With PET-OMAD-S (machine-learned potential), we obtain for Si2N2O [Cmc2_1, #36] a unit cell volume of 239.8 Å³ and a number of atoms in the cell of 20.

With DFT-r2SCAN, we obtain for Nb4Ti3BaO17 [Cmcm, #63] a unit cell volume of 1265 Å³ and a number of atoms in the cell of 100.

With DFT-r2SCAN, we obtain for CaY2Se4 [Imma] a unit cell volume of 794.1 Å³ and a number of atoms in the cell of 28.

With DFT-HSE06, we obtain for Sc2GeC [R3m, #160] a unit cell volume (hexagonal axes) of 199.3 Å³, a number of atoms in the cell of 12 and a volume per atom of 16.60 Å³.

With optPBE-vdW, we obtain for SrAu2 [Fd-3m] a unit cell volume (Z = 8) of 574.2 Å³ and a volume per atom of 23.93 Å³.

Calculations on AuFe3 [Pm-3m, #221] with DFT-r2SCAN yield a unit cell volume of 54.91 Å³, a number of atoms in the cell of 4 and a volume per atom of 13.73 Å³.

Calculations on Sm2CN2O2 [P-3m1, #164] with DFT-HSE06 yield a unit cell volume (Z = 1) of 104.4 Å³.

Calculations on InAlN2 [P3m1] with PBE+rVV10L yield a unit cell volume of 52.61 Å³, a number of formula units Z of 1 and a volume per atom of 13.15 Å³.

Calculations on FePt [C2/m] with DFT-PBEsol yield a unit cell volume (8 atoms) of 108.2 Å³ and a volume per atom of 13.53 Å³.

With PET-MAD-S 1.6 (machine-learned potential), we obtain for Ge3SSeTe [Cm, #8] (remark: doubtful: it relaxed to a cell whose proportions differ from the given one's by over 8%) a unit cell volume of 294.0 Å³ and a number of atoms in the cell of 12.

Calculations on Ir5B4 [P6_3/mmc, #194] with PET-OMat-S (machine-learned potential) yield a unit cell volume of 203.6 Å³ and a number of formula units Z of 2.

With r²SCAN+rVV10, we obtain for W5Ta3 [Im-3m, #229] a unit cell volume of 262.4 Å³ and a number of atoms in the cell of 16.

Calculations on Hf3C [Immm, #71] with MACE-MPA-0 (machine-learned potential) yield a unit cell volume (Z = 2) of 144.2 Å³.

Calculations on PtNiCu2 [Cm] with PET-OMat-S (machine-learned potential) yield a unit cell volume of 101.1 Å³ and a number of formula units Z of 2.

Calculations on Zn4MgS3Se2 [R3m, #160] with DFT-PBE yield a unit cell volume (hexagonal axes) of 663.3 Å³ and a number of formula units Z of 3.

With DFT-r2SCAN, we obtain for AgPt3Pd4 [C2/m, #12] a unit cell volume (16 atoms) of 245.1 Å³.

With DFT-PBEsol, we obtain for Al5GaP3As3 [Pmm2, #25] a unit cell volume (12 atoms) of 259.4 Å³.

With r²SCAN+U, we obtain for MgCu2Li2Si4O12 [P-1, #2] a unit cell volume (Z = 1) of 214.8 Å³ and a volume per atom of 10.23 Å³.

Calculations on In2CuAgS4 [I-4, #82] with DFT-r2SCAN yield a unit cell volume (16 atoms) of 365.3 Å³.

Calculations on C15 V2Hf with r²SCAN+rVV10 yield a unit cell volume (Z = 8) of 397.9 Å³ and a volume per atom of 16.58 Å³.

With r²SCAN+U, we obtain for AuCoF5 [C2/c, #15] a unit cell volume (Z = 4) of 394.5 Å³.

Calculations on MgZn3S3Te [Pmn21] with r²SCAN+D4 yield a unit cell volume of 354.8 Å³ and a number of atoms in the cell of 16.

With r²SCAN+U, we obtain for CrRbF4 [Pbcm, #57] a unit cell volume (24 atoms) of 357.8 Å³.

Calculations on AlBi2TiO6 [R3, #146] with BEEF-vdW yield a unit cell volume (hexagonal axes, Z = 3) of 368.9 Å³.